r2SCAN run on CoFe14Zn (space group #65) finished: unsigned quadrupole coupling constant (QCC) of Zn = 3.29 MHz, highest Zn NQR frequency = 0.964 MHz
r2SCAN run on MgNbRh2 (space group I4/mmm) finished: CIE L* = 77, CIE a* = 3, CIELAB b* = -2, CIELAB chroma C* = 4
a hydrogen-like model (on r2SCAN+rVV10's band mass) run on ordered Sn0.125Ge0.875Te (space group #160), substitutional Ag impurity at the Sn site (remark: a hydrogen-like estimate) finished: acceptor level position above Ev = 0.00 eV, ionization energy of the deepest defect level, measured from the nearer band edge = 0.00 eV
r2SCAN run on ordered Ba0.5Sr0.5Bi5 (space group #12), +2.25% shear strain between [010] and [100] (remark: doubtful: it relaxed to a cell whose proportions differ from the given one's by over 8%) finished: lowest ω_opt(Γ) (< 0 if imaginary) = 21.50 cm^-1